DFT results

Crystal  Space group  System  Theory  Transition level above valence band (+1/0) [eV]  Transition level below conduction band (+1/0) [eV]
Mg2CdZnS4  I-42m  Al on Mg's site  DFT-HSE06  3.40  0.06